First-principles data

formula & space group & method & result \\
\hline
MnP-type FeP & Pnma & PBE & conventional cell volume (8 atoms) 91.91 Å³ \\
AgCu3Sb4 & Cm & PBEsol & volume of the conventional unit cell (Z = 2) 307.9 Å³ \\
La2AgZn4Ga3 & P-4m2 & r2SCAN & unit cell volume (10 atoms) 198.3 Å³; volume per atom 19.83 Å³ \\
AgAuRh2Ti3 & Cmmm & r2SCAN & cell volume V (28 atoms) 443.5 Å³; volume per atom 15.84 Å³ \\